Calculated properties

When a random solid solution of Pd0.25Cd0.75Se (P6_3mc) is calculated with r2SCAN+rVV10 (remark: The cell didn't keep the structure that is given, since its atoms moved up to 1.1 Å from their sites and it was strained by 6%, so its values are those of a distorted form), the mean bond length dav(Cd–Se) is 2.65 Å and the mean bond length dav(Pd–Se) is 2.50 Å.

When a random solid solution of Mg0.125Ge0.875Se (Immm) is calculated with r2SCAN+rVV10 (remark: The cell didn't keep the structure that is given, since the atoms of one kind of site moved 0.17 Å together, so its values are those of a distorted form; The semilocal gap was 0.09 eV narrower at other k-points than at the end members' valleys, so the gap is too wide by about that), the mean bond length dav(Ge–Se) is 2.85 Å and the mean bond length dav(Mg–Se) is 2.78 Å.